First-principles data

At the DFT (r2SCAN) level, Al$_8$LaNi$_4$ (I4/mmm) (remark: metallic, and in good metals electrons carry most of the heat) shows a B/G ratio of 1.45, a compressional wave velocity of 6.92 km s⁻¹, a transverse elastic wave velocity v$_t$ of 4.14 km s⁻¹, a v$_m$ of 4.58 km s⁻¹, a Debye temperature T$_D$ of 558 K and a minimum lattice thermal conductivity κ$_{min}$ of 1.4 W/m-K.
At the DFT (r2SCAN) level, GaSiY (Imma) (remark: metallic, and in good metals electrons carry most of the heat) shows a B/G ratio of 1.49, a compressional wave velocity of 5.70 km s⁻¹, a transverse elastic wave velocity v$_t$ of 3.39 km s⁻¹, a v$_m$ of 3.75 km s⁻¹, a Debye temperature T$_D$ of 413 K and a minimum lattice thermal conductivity κ$_{min}$ of 0.95 W/m-K.
According to DFT (r2SCAN), AgAl$_3$Mg$_2$ (P6$_3$/mmc) (remark: metallic, and in good metals electrons carry most of the heat) has a B/G ratio of 2.26, a compressional wave velocity of 5.73 km s⁻¹, a transverse elastic wave velocity v$_t$ of 3.03 km s⁻¹, a v$_m$ of 3.38 km s⁻¹, a Debye temperature T$_D$ of 384 K and a minimum lattice thermal conductivity κ$_{min}$ of 0.95 W/m-K.
At the DFT (r2SCAN) level, AgMg$_5$Pt$_4$ (P4/mmm) (remark: metallic, and in good metals electrons carry most of the heat) shows a B/G ratio of 2.15, a compressional wave velocity of 4.19 km s⁻¹, a transverse elastic wave velocity v$_t$ of 2.24 km s⁻¹, a v$_m$ of 2.50 km s⁻¹, a Debye temperature T$_D$ of 296 K and a minimum lattice thermal conductivity κ$_{min}$ of 0.76 W/m-K.
At the DFT (r2SCAN) level, La2IrAgAl (P21/m) (remark: metallic, and in good metals electrons carry most of the heat) shows a B/G ratio of 4.15, a compressional wave velocity of 3.11 km s⁻¹, a transverse elastic wave velocity v$_t$ of 1.33 km s⁻¹, a v$_m$ of 1.50 km s⁻¹, a Debye temperature T$_D$ of 153 K and a minimum lattice thermal conductivity κ$_{min}$ of 0.38 W/m-K.
According to DFT (r2SCAN), AlBaGeH (P3m1) has a B/G ratio of 1.25, a compressional wave velocity of 4.78 km s⁻¹, a transverse elastic wave velocity v$_t$ of 2.97 km s⁻¹, a v$_m$ of 3.28 km s⁻¹, a Debye temperature T$_D$ of 351 K and a minimum lattice thermal conductivity κ$_{min}$ of 0.77 W/m-K.
At the DFT (r2SCAN) level, Ca5InAl2 (I4/mcm) (remark: metallic, and in good metals electrons carry most of the heat) shows a B/G ratio of 1.63, a compressional wave velocity of 4.77 km s⁻¹, a transverse elastic wave velocity v$_t$ of 2.77 km s⁻¹, a v$_m$ of 3.08 km s⁻¹, a Debye temperature T$_D$ of 289 K and a minimum lattice thermal conductivity κ$_{min}$ of 0.57 W/m-K.
At the DFT (r2SCAN) level, Na(ClO2)F2 (Cmcm) shows a B/G ratio of 2.53, a compressional wave velocity of 3.95 km s⁻¹, a transverse elastic wave velocity v$_t$ of 2.01 km s⁻¹, a v$_m$ of 2.25 km s⁻¹, a Debye temperature T$_D$ of 271 K and a minimum lattice thermal conductivity κ$_{min}$ of 0.73 W/m-K.
According to DFT (r2SCAN), YMo6Se8 (R-3) (remark: metallic, and in good metals electrons carry most of the heat) has a B/G ratio of 2.06, a compressional wave velocity of 4.34 km s⁻¹, a transverse elastic wave velocity v$_t$ of 2.35 km s⁻¹, a v$_m$ of 2.63 km s⁻¹, a Debye temperature T$_D$ of 285 K and a minimum lattice thermal conductivity κ$_{min}$ of 0.67 W/m-K.
According to DFT (r2SCAN), MoPt$_6$Ta (Pmm2) (remark: metallic, and in good metals electrons carry most of the heat) has a B/G ratio of 2.76, a compressional wave velocity of 4.67 km s⁻¹, a transverse elastic wave velocity v$_t$ of 2.31 km s⁻¹, a v$_m$ of 2.59 km s⁻¹, a Debye temperature T$_D$ of 310 K and a minimum lattice thermal conductivity κ$_{min}$ of 0.83 W/m-K.
At the DFT (r2SCAN) level, CdNaS$_3$Sb (C2/c) shows a B/G ratio of 1.56, a compressional wave velocity of 3.23 km s⁻¹, a transverse elastic wave velocity v$_t$ of 1.90 km s⁻¹, a v$_m$ of 2.11 km s⁻¹, a Debye temperature T$_D$ of 219 K and a minimum lattice thermal conductivity κ$_{min}$ of 0.48 W/m-K.
At the r2SCAN+rVV10 level, Ag$_2$GeTe$_3$ (Cc) shows a B/G ratio of 2.95, a compressional wave velocity of 2.90 km s⁻¹, a transverse elastic wave velocity v$_t$ of 1.40 km s⁻¹, a v$_m$ of 1.58 km s⁻¹, a Debye temperature T$_D$ of 150 K and a minimum lattice thermal conductivity κ$_{min}$ of 0.33 W/m-K.
At the DFT (r2SCAN) level, NiPrSi$_2$ (Cmcm) (remark: metallic, and in good metals electrons carry most of the heat) shows a B/G ratio of 1.65, a compressional wave velocity of 5.98 km s⁻¹, a transverse elastic wave velocity v$_t$ of 3.46 km s⁻¹, a v$_m$ of 3.84 km s⁻¹, a Debye temperature T$_D$ of 441 K and a minimum lattice thermal conductivity κ$_{min}$ of 1.1 W/m-K.
According to DFT (r2SCAN), Ba6Au3O (Cmc21) (remark: metallic, and in good metals electrons carry most of the heat) has a B/G ratio of 2.68, a compressional wave velocity of 2.38 km s⁻¹, a transverse elastic wave velocity v$_t$ of 1.19 km s⁻¹, a v$_m$ of 1.33 km s⁻¹, a Debye temperature T$_D$ of 116 K and a minimum lattice thermal conductivity κ$_{min}$ of 0.23 W/m-K.
According to DFT (r2SCAN), GaRu$_4$Ti$_5$ (P4/mmm) (remark: metallic, and in good metals electrons carry most of the heat) has a B/G ratio of 2.03, a compressional wave velocity of 6.42 km s⁻¹, a transverse elastic wave velocity v$_t$ of 3.50 km s⁻¹, a v$_m$ of 3.90 km s⁻¹, a Debye temperature T$_D$ of 475 K and a minimum lattice thermal conductivity κ$_{min}$ of 1.2 W/m-K.
At the r2SCAN+rVV10 level, MgSb4Se7 (C2/m) shows a B/G ratio of 1.66, a compressional wave velocity of 3.22 km s⁻¹, a transverse elastic wave velocity v$_t$ of 1.86 km s⁻¹, a v$_m$ of 2.06 km s⁻¹, a Debye temperature T$_D$ of 205 K and a minimum lattice thermal conductivity κ$_{min}$ of 0.43 W/m-K.
According to DFT (r2SCAN), silinaite (NaLiSi$_2$O$_5$·2H$_2$O) has a B/G ratio of 1.35, a compressional wave velocity of 6.83 km s⁻¹, a transverse elastic wave velocity v$_t$ of 4.17 km s⁻¹, a v$_m$ of 4.61 km s⁻¹, a Debye temperature T$_D$ of 639 K and a minimum lattice thermal conductivity κ$_{min}$ of 1.8 W/m-K.
At the DFT (r2SCAN) level, BaNbO$_4$Sr (I4mm) (remark: metallic, and in good metals electrons carry most of the heat) shows a B/G ratio of 2.15, a compressional wave velocity of 6.00 km s⁻¹, a transverse elastic wave velocity v$_t$ of 3.22 km s⁻¹, a v$_m$ of 3.59 km s⁻¹, a Debye temperature T$_D$ of 430 K and a minimum lattice thermal conductivity κ$_{min}$ of 1.1 W/m-K.
At the DFT (r2SCAN) level, CoCu$_2$Ni$_9$ (P4/mmm) (remark: metallic, and in good metals electrons carry most of the heat) shows a B/G ratio of 2.27, a compressional wave velocity of 5.99 km s⁻¹, a transverse elastic wave velocity v$_t$ of 3.16 km s⁻¹, a v$_m$ of 3.53 km s⁻¹, a Debye temperature T$_D$ of 478 K and a minimum lattice thermal conductivity κ$_{min}$ of 1.4 W/m-K.
According to r2SCAN+rVV10, C16H12N2O2 (P-1) has a B/G ratio of 2.18, a compressional wave velocity of 4.14 km s⁻¹, a transverse elastic wave velocity v$_t$ of 2.21 km s⁻¹, a v$_m$ of 2.46 km s⁻¹, a Debye temperature T$_D$ of 355 K and a minimum lattice thermal conductivity κ$_{min}$ of 1.1 W/m-K.
According to DFT (r2SCAN), Y3CoNi8 (R-3m) (remark: metallic, and in good metals electrons carry most of the heat) has a B/G ratio of 2.63, a compressional wave velocity of 5.16 km s⁻¹, a transverse elastic wave velocity v$_t$ of 2.59 km s⁻¹, a v$_m$ of 2.91 km s⁻¹, a Debye temperature T$_D$ of 358 K and a minimum lattice thermal conductivity κ$_{min}$ of 0.98 W/m-K.
According to DFT (r2SCAN), AuGa$_2$Sr$_8$ (C2/m) has a B/G ratio of 1.74, a compressional wave velocity of 2.91 km s⁻¹, a transverse elastic wave velocity v$_t$ of 1.66 km s⁻¹, a v$_m$ of 1.84 km s⁻¹, a Debye temperature T$_D$ of 163 K and a minimum lattice thermal conductivity κ$_{min}$ of 0.31 W/m-K.
At the DFT (r2SCAN) level, La2Rh4AgSb3 (P-4m2) (remark: metallic, and in good metals electrons carry most of the heat) shows a B/G ratio of 3.79, a compressional wave velocity of 4.31 km s⁻¹, a transverse elastic wave velocity v$_t$ of 1.91 km s⁻¹, a v$_m$ of 2.15 km s⁻¹, a Debye temperature T$_D$ of 231 K and a minimum lattice thermal conductivity κ$_{min}$ of 0.59 W/m-K.
According to DFT (r2SCAN), Cu$_2$MgSnSe$_4$ (copper magnesium tin selenide) (Pmn2$_1$) has a B/G ratio of 2.69, a compressional wave velocity of 4.17 km s⁻¹, a transverse elastic wave velocity v$_t$ of 2.08 km s⁻¹, a v$_m$ of 2.33 km s⁻¹, a Debye temperature T$_D$ of 240 K and a minimum lattice thermal conductivity κ$_{min}$ of 0.56 W/m-K.